DFT results

Compound & Space group & Theory & Remark & Result \\
\hline
MnCeLi2Cl8 & P2/m & r2SCAN+U+rVV10 & - & Ce 5d electron count per atom (filled states) 2.0; Ce 4f electron count per atom (filled states) 1.0; band center ε_4f − E_VBM of occupied Ce states -2.03 eV; Mn 3d electron count per atom (filled states) 5.2; band center ε_3d − E_VBM of occupied Mn states -3.01 eV; Cl 3p electron count per atom (filled states) 5.5 \\
CaBaAsF & P4/nmm & r2SCAN+rVV10 & - & ratio of bulk to shear moduli (K/G) 2.25; longitudinal speed of sound 3.81 km/s; S-wave velocity V_S 2.01 km/s; average sound velocity 2.25 km/s; Debye temperature (Θ_D) 226 K; κ_min 0.49 W/(m K) \\
Pt3Ir2Rh4 & C2/m & DFT-r2SCAN & - & Rh 4d electron count per atom (filled states) 8.2; normalized first moment of the occupied Rh 4d projected density of states about E_F -3.05 eV; Ir 5d electron count per atom (filled states) 7.8; normalized first moment of the occupied Ir 5d projected density of states about E_F -3.69 eV; Pt 5d electron count per atom (filled states) 8.8; normalized first moment of the occupied Pt 5d projected density of states about E_F -4.06 eV \\
ScBeON & P3m1 & DFT-r2SCAN & - & rigidity modulus 109 GPa; elastic modulus (E) 275 GPa \\
UY6O12 & R-3 & DFT-r2SCAN & - & K_0 147 GPa \\
PrCrGe3 & P63/mmc & DFT-r2SCAN & metallic, and in good metals electrons carry most of the heat & ratio of bulk to shear moduli (K/G) 1.55; longitudinal speed of sound 4.65 km/s; S-wave velocity V_S 2.74 km/s; average sound velocity 3.04 km/s; Debye temperature (Θ_D) 336 K; κ_min 0.78 W/(m K) \\
Au3Ca2Ba2 & C2/m & DFT-r2SCAN & - & ΔH_f -0.7 eV atom⁻¹ \\
InN(10-10) on Mg2PN3(100) & - & r2SCAN+rVV10 with HSE06 band edges & - & band offset VBM(InN) − VBM(Mg2PN3) -0.196 eV; band offset CBM(InN) − CBM(Mg2PN3) -4.66 eV \\
CuLa3As2Te2 & Fdd2 & DFT-r2SCAN & - & ΔH_f -1.5 eV atom⁻¹ \\
PdK2P2 & Cmcm & TASK & - & computed TASK lowest direct band gap minus fundamental band gap 0.11 eV \\
SnZnRb2Se4 & I-42m & r2SCAN+rVV10 & - & in-plane (ab) hole effective mass 1.0 m0; hole effective mass along [001] 1.2 m0 \\
Nb4Ti2C3P3 & C2/c & DFT-r2SCAN & - & mean Bader charge on titanium atoms 1.61 e; mean Bader charge on niobium atoms 1.58 e; mean Bader charge on carbon atoms -1.88 e; mean Bader charge on phosphorus atoms -1.29 e \\